Computed values

[r²SCAN] In3C in P21/m: density ρ = 6.60 g/cm³, atomisation energy per atom = 3.69 eV atom⁻¹, N(E_F) = 0.35 per eV per atom
[MACE-MPA-0 (machine-learned potential)] CoCu2AuIn2 in P-4m2: bulk modulus B = 90 GPa
[r2SCAN+U+rVV10] Tl2MoI6 in R-3: calculated E_gap = 0.00 eV
[MACE-MPA-0 (machine-learned potential)] MgCd3B8 in P6/mmm: enthalpy of formation = 0.39 eV atom⁻¹
[optB88-vdW] K2CuAs in Cmcm: enthalpy of formation = -0.45 eV atom⁻¹
[r2SCAN+SOC] TlCuThSe3 in Cmcm: valence-band spin splitting = 0.00 meV, coefficient α of the SOC-induced valence-band spin splitting = 0.00 eV Å, magnitude of the conduction-band spin splitting = 0.00 meV, linear spin-splitting coefficient of the conduction band = 0.00 eV Å
[PET-OMat-S (machine-learned potential)] V4CrMo in Cmmm: enthalpy of formation = -0.04 eV atom⁻¹
[r²SCAN] Ba5In4Ga in P4/mmm: mean atoms-in-molecules (AIM) charge on Ba = 1.13 e, mean atoms-in-molecules (AIM) charge on In = -1.13 e, mean atoms-in-molecules (AIM) charge on Ga = -1.17 e
[r2SCAN+rVV10] VSe5 in Cmcm: enthalpy of formation = -0.42 eV atom⁻¹
[r2SCAN+rVV10 with HSE06 band edges] SbS2 in C2/m, point defect Va_Sb, growth conditions giving the lowest defect formation energy (remark: further charges may be stable): formation energy (E_F = E_g/2) = 1.23 eV
[HSE] Sn3Pb3C4Ge2 in Cm: atomic volume = 20.7 A^3/atom
[HSE06+SOC] TaFeP in Pnma: S (undoped, τ ∝ 1/DOS, 300 K) = -2 uV/K, S (undoped, τ ∝ 1/DOS, 600 K) = -6 uV/K, S (undoped, τ ∝ 1/DOS, 900 K) = -10 uV/K